First-principles data

[r2SCAN] In4Pt4Sr3 (space group Immm, #71): bare intraband plasma frequency ħω_p = 3.85 eV, minimum unscreened plasma energy over polarizations = 3.31 eV, lowest volume plasmon energy E_p = 11.85 eV, −Re(ε)/Im(ε) at a wavelength of 633 nm = 0.37, α_s (opaque sample) = 41 %, daylight transmission at 10 nm thickness = 36 %
[r2SCAN] Fe4ScW (space group F-43m, #216): bare intraband plasma frequency ħω_p = 3.26 eV, lowest volume plasmon energy E_p = 16.92 eV, −Re(ε)/Im(ε) at a wavelength of 633 nm = 0.01, α_s (opaque sample) = 40 %, daylight transmission at 10 nm thickness = 14 %, mean imaginary part of the interband dielectric function from 800 to 2500 nm = 33
[r2SCAN] CoNi2Te2 (space group Ibam, #72): bare intraband plasma frequency ħω_p = 3.36 eV, minimum unscreened plasma energy over polarizations = 2.91 eV, lowest volume plasmon energy E_p = 18.46 eV, −Re(ε)/Im(ε) at a wavelength of 633 nm = 0.26, α_s (opaque sample) = 41 %, daylight transmission at 10 nm thickness = 26 %
[r2SCAN+rVV10] I2IrTh2 (space group C2/m, #12): bare intraband plasma frequency ħω_p = 2.33 eV, minimum unscreened plasma energy over polarizations = 0.55 eV, lowest volume plasmon energy E_p = 15.13 eV, α_s (opaque sample) = 66 %, daylight transmission at 10 nm thickness = 59 %, spectral width of the indefinite-permittivity range = 0.11 eV
[r2SCAN] La2Sn9Sr (space group P4/mmm, #123): bare intraband plasma frequency ħω_p = 6.18 eV, minimum unscreened plasma energy over polarizations = 6.11 eV, lowest volume plasmon energy E_p = 13.27 eV, −Re(ε)/Im(ε) at a wavelength of 633 nm = 1.1, α_s (opaque sample) = 23 %, daylight transmission at 10 nm thickness = 21 %
[r2SCAN] Sr2AuSn6 (space group Amm2): bare intraband plasma frequency ħω_p = 4.45 eV, minimum unscreened plasma energy over polarizations = 1.57 eV, lowest volume plasmon energy E_p = 12.42 eV, −Re(ε)/Im(ε) at a wavelength of 633 nm = 0.20, α_s (opaque sample) = 36 %, daylight transmission at 10 nm thickness = 26 %
[r2SCAN] Zr5BiP2 (space group I4/mcm): bare intraband plasma frequency ħω_p = 2.40 eV, minimum unscreened plasma energy over polarizations = 2.16 eV, lowest volume plasmon energy E_p = 18.00 eV, −Re(ε)/Im(ε) at a wavelength of 633 nm = 0.06, α_s (opaque sample) = 45 %, daylight transmission at 10 nm thickness = 30 %
[r2SCAN] Pd2AuBi (space group P4/mmm): bare intraband plasma frequency ħω_p = 5.29 eV, minimum unscreened plasma energy over polarizations = 5.14 eV, −Re(ε)/Im(ε) at a wavelength of 633 nm = 0.22, α_s (opaque sample) = 36 %, daylight transmission at 10 nm thickness = 19 %, spectral width of the indefinite-permittivity range = 0.00 eV
[r2SCAN] ScPdAg2 (space group Pmmn): bare intraband plasma frequency ħω_p = 4.68 eV, minimum unscreened plasma energy over polarizations = 3.84 eV, lowest volume plasmon energy E_p = 9.64 eV, α_s (opaque sample) = 45 %, daylight transmission at 10 nm thickness = 30 %, spectral width of the indefinite-permittivity range = 0.00 eV
[r2SCAN] BaCaZn2Si2 (space group P-3m1): bare intraband plasma frequency ħω_p = 1.87 eV, minimum unscreened plasma energy over polarizations = 0.98 eV, lowest volume plasmon energy E_p = 11.62 eV, α_s (opaque sample) = 55 %, daylight transmission at 10 nm thickness = 27 %, spectral width of the indefinite-permittivity range = 0.00 eV
[r2SCAN+rVV10] As4La3Zr (space group Cmmm, #65): bare intraband plasma frequency ħω_p = 3.40 eV, minimum unscreened plasma energy over polarizations = 3.32 eV, lowest volume plasmon energy E_p = 0.89 eV, extent of the optically clear region above the plasmon energy = 0.12 eV, α_s (opaque sample) = 62 %, daylight transmission at 10 nm thickness = 36 %
[r2SCAN] BiIn6Mg (space group C2/m, #12): bare intraband plasma frequency ħω_p = 4.92 eV, minimum unscreened plasma energy over polarizations = 3.70 eV, lowest volume plasmon energy E_p = 11.12 eV, −Re(ε)/Im(ε) at a wavelength of 633 nm = 0.99, α_s (opaque sample) = 22 %, daylight transmission at 10 nm thickness = 16 %
[r2SCAN] ZrRh3Ge2 (space group P63/mmc): bare intraband plasma frequency ħω_p = 3.77 eV, minimum unscreened plasma energy over polarizations = 2.13 eV, lowest volume plasmon energy E_p = 20.51 eV, α_s (opaque sample) = 48 %, daylight transmission at 10 nm thickness = 27 %, spectral width of the indefinite-permittivity range = 0.00 eV
[r2SCAN] B4InIr4 (space group P42/n, #86): bare intraband plasma frequency ħω_p = 2.40 eV, minimum unscreened plasma energy over polarizations = 1.95 eV, lowest volume plasmon energy E_p = 21.84 eV, α_s (opaque sample) = 51 %, daylight transmission at 10 nm thickness = 25 %, spectral width of the indefinite-permittivity range = 0.00 eV
[r2SCAN] Ba4Nb3O10 (space group I4/mmm, #139): bare intraband plasma frequency ħω_p = 3.47 eV, minimum unscreened plasma energy over polarizations = 1.50 eV, lowest volume plasmon energy E_p = 2.01 eV, extent of the optically clear region above the plasmon energy = 2.66 eV, mean imaginary part of the interband dielectric function from 800 to 2500 nm = 8.5
[r2SCAN] Al3TaTi4 (space group P4/mmm, #123): bare intraband plasma frequency ħω_p = 2.52 eV, minimum unscreened plasma energy over polarizations = 1.74 eV, lowest volume plasmon energy E_p = 17.08 eV, α_s (opaque sample) = 40 %, daylight transmission at 10 nm thickness = 20 %, spectral width of the indefinite-permittivity range = 0.00 eV
[r2SCAN] Pt2Sc2Si (space group C2/c, #15): bare intraband plasma frequency ħω_p = 2.36 eV, minimum unscreened plasma energy over polarizations = 1.83 eV, lowest volume plasmon energy E_p = 14.57 eV, −Re(ε)/Im(ε) at a wavelength of 633 nm = 0.05, α_s (opaque sample) = 45 %, daylight transmission at 10 nm thickness = 30 %
[r2SCAN] AuNbTi2 (space group P4/mmm, #123): bare intraband plasma frequency ħω_p = 5.06 eV, minimum unscreened plasma energy over polarizations = 4.20 eV, lowest volume plasmon energy E_p = 12.23 eV, −Re(ε)/Im(ε) at a wavelength of 633 nm = 0.26, α_s (opaque sample) = 38 %, daylight transmission at 10 nm thickness = 23 %
[r2SCAN] AgZn2 (space group C2/m, #12): bare intraband plasma frequency ħω_p = 8.61 eV, minimum unscreened plasma energy over polarizations = 8.05 eV, lowest volume plasmon energy E_p = 9.99 eV, −Re(ε)/Im(ε) at a wavelength of 633 nm = 0.62, α_s (opaque sample) = 21 %, daylight transmission at 10 nm thickness = 21 %
[r2SCAN] GaPt6Zn5 (space group Immm, #71): bare intraband plasma frequency ħω_p = 7.04 eV, minimum unscreened plasma energy over polarizations = 5.96 eV, lowest volume plasmon energy E_p = 16.13 eV, −Re(ε)/Im(ε) at a wavelength of 633 nm = 0.38, α_s (opaque sample) = 35 %, daylight transmission at 10 nm thickness = 34 %
[r2SCAN] Ag2MgSr5 (space group I4/mcm, #140): bare intraband plasma frequency ħω_p = 2.72 eV, minimum unscreened plasma energy over polarizations = 2.34 eV, lowest volume plasmon energy E_p = 4.51 eV, extent of the optically clear region above the plasmon energy = 0.00 eV, −Re(ε)/Im(ε) at a wavelength of 633 nm = 1.5, α_s (opaque sample) = 29 %
[r2SCAN] CuHfPdPt (space group I-4m2, #119): bare intraband plasma frequency ħω_p = 4.79 eV, minimum unscreened plasma energy over polarizations = 4.17 eV, lowest volume plasmon energy E_p = 10.92 eV, interband transition threshold = 0.34 eV, α_s (opaque sample) = 47 %, daylight transmission at 10 nm thickness = 21 %
[r2SCAN] ordered SrRh2Sn0.5Ge1.5 (space group P-4m2, #115): bare intraband plasma frequency ħω_p = 3.61 eV, minimum unscreened plasma energy over polarizations = 2.15 eV, lowest volume plasmon energy E_p = 13.85 eV, −Re(ε)/Im(ε) at a wavelength of 633 nm = 0.54, α_s (opaque sample) = 39 %, daylight transmission at 10 nm thickness = 35 %
[r2SCAN] GaLaRu (space group Pnma, #62): bare intraband plasma frequency ħω_p = 3.56 eV, minimum unscreened plasma energy over polarizations = 2.86 eV, lowest volume plasmon energy E_p = 13.67 eV, −Re(ε)/Im(ε) at a wavelength of 633 nm = 0.15, α_s (opaque sample) = 38 %, daylight transmission at 10 nm thickness = 20 %
[r2SCAN] Au2Gd (space group I4/mmm, #139): bare intraband plasma frequency ħω_p = 4.64 eV, lowest volume plasmon energy E_p = 11.78 eV, α_s (opaque sample) = 47 %, daylight transmission at 10 nm thickness = 30 %, mean imaginary part of the interband dielectric function from 800 to 2500 nm = 18
[r2SCAN] Pd8Sn2B (space group Immm): bare intraband plasma frequency ħω_p = 5.35 eV, minimum unscreened plasma energy over polarizations = 4.37 eV, −Re(ε)/Im(ε) at a wavelength of 633 nm = 0.38, α_s (opaque sample) = 35 %, daylight transmission at 10 nm thickness = 29 %, spectral width of the indefinite-permittivity range = 0.00 eV
[r2SCAN] B6Ir12Y (space group R-3m, #166): bare intraband plasma frequency ħω_p = 2.75 eV, α_s (opaque sample) = 42 %, daylight transmission at 10 nm thickness = 15 %, spectral width of the indefinite-permittivity range = 0.00 eV, mean imaginary part of the interband dielectric function from 800 to 2500 nm = 36
[r2SCAN] Ca5LaTl6 (space group Cmmm, #65): bare intraband plasma frequency ħω_p = 4.89 eV, minimum unscreened plasma energy over polarizations = 4.26 eV, lowest volume plasmon energy E_p = 10.54 eV, −Re(ε)/Im(ε) at a wavelength of 633 nm = 0.80, α_s (opaque sample) = 31 %, daylight transmission at 10 nm thickness = 35 %
[r2SCAN] La3P5Sc (space group P63/mcm, #193): bare intraband plasma frequency ħω_p = 3.96 eV, minimum unscreened plasma energy over polarizations = 2.47 eV, lowest volume plasmon energy E_p = 15.01 eV, α_s (opaque sample) = 56 %, daylight transmission at 10 nm thickness = 34 %, spectral width of the indefinite-permittivity range = 0.30 eV
[r2SCAN] Ca3In2Sn (space group Cmmm, #65): bare intraband plasma frequency ħω_p = 4.25 eV, minimum unscreened plasma energy over polarizations = 3.04 eV, lowest volume plasmon energy E_p = 11.36 eV, −Re(ε)/Im(ε) at a wavelength of 633 nm = 0.92, α_s (opaque sample) = 32 %, daylight transmission at 10 nm thickness = 37 %
[r2SCAN] CaIr2Al10 (space group Cmcm): bare intraband plasma frequency ħω_p = 2.62 eV, minimum unscreened plasma energy over polarizations = 2.41 eV, lowest volume plasmon energy E_p = 17.09 eV, α_s (opaque sample) = 40 %, daylight transmission at 10 nm thickness = 12 %, spectral width of the indefinite-permittivity range = 0.00 eV
[r2SCAN] Hf2TiNi2 (space group Immm): bare intraband plasma frequency ħω_p = 3.74 eV, minimum unscreened plasma energy over polarizations = 2.74 eV, lowest volume plasmon energy E_p = 15.60 eV, −Re(ε)/Im(ε) at a wavelength of 633 nm = 0.26, α_s (opaque sample) = 38 %, daylight transmission at 10 nm thickness = 23 %